DFT results

formula  space group  system  functional  result
Al0.25Sc0.75B2  P6/mmm  configurationally random alloy  r²SCAN  enthalpy of mixing -2.6 meV atom⁻¹; solid-solution interaction parameter W -0.041 eV per shared site; theoretical density 3.56 g/cc; departure of the cell volume from Vegard's law (positive if larger) 0.1 %
Pb0.75Sn0.25O  P4/nmm  configurationally random alloy  r²SCAN+rVV10  enthalpy of mixing -10.7 meV atom⁻¹; solid-solution interaction parameter W -0.114 eV per shared site; theoretical density 8.68 g/cc; departure of the cell volume from Vegard's law (positive if larger) 0.5 %
Bi1.5Ru0.5Te3  R-3m  configurationally random alloy  r²SCAN+rVV10  enthalpy of mixing 35.9 meV atom⁻¹; solid-solution interaction parameter W 0.478 eV per shared site; net spin magnetic moment per atom 0.00 μB per atom; theoretical density 7.81 g/cc; departure of the cell volume from Vegard's law (positive if larger) 0.3 %
Mo0.5W0.5Se2  P63/mmc  random alloy  r²SCAN+rVV10  enthalpy of mixing -1.3 meV atom⁻¹; solid-solution interaction parameter W -0.016 eV per shared site; theoretical density 7.98 g/cc; departure of the cell volume from Vegard's law (positive if larger) 0.0 %
Pb0.244Mg0.756Se  Fm-3m  random alloy  r²SCAN+rVV10  enthalpy of mixing 55.2 meV atom⁻¹; solid-solution interaction parameter W 0.598 eV per shared site; theoretical density 5.45 g/cc; departure of the cell volume from Vegard's law (positive if larger) 1.5 %
SnS1.487O0.513  P-3m1  configurationally random alloy  r²SCAN+rVV10  enthalpy of mixing 47.4 meV atom⁻¹; solid-solution interaction parameter W 0.373 eV per shared site; theoretical density 4.46 g/cc; departure of the cell volume from Vegard's law (positive if larger) 7.2 %
Ge0.889Sn0.111  Fd-3m  configurationally random alloy  r²SCAN  enthalpy of mixing 25.3 meV atom⁻¹; solid-solution interaction parameter W 0.256 eV per shared site; theoretical density 5.36 g/cc; departure of the cell volume from Vegard's law (positive if larger) 0.3 %
YDyO3  Ia-3  random alloy  r²SCAN  enthalpy of mixing 0.1 meV atom⁻¹; solid-solution interaction parameter W 0.001 eV per shared site; theoretical density 6.67 g/cc; departure of the cell volume from Vegard's law (positive if larger) 0.0 %